Computed values

## YSc3Te6 (P21/m)
r2SCAN+rVV10 results
Sc–Te nearest-neighbor distance: 2.85 Å
Y–Te nearest-neighbor distance: 3.13 Å

## SbSnZr6 (Amm2)
DFT (r2SCAN) results
principal EFG component V_zz at the Sn site: 1.97 ×10²¹ V/m²
η_Q(Sn): 0.52
principal EFG component V_zz at the Sb site: 3.42 ×10²¹ V/m²
η_Q(Sb): 0.15
magnitude of e²qQ/h at the Sb site: 44.9 MHz
frequency of the uppermost Sb NQR line: 13.4 MHz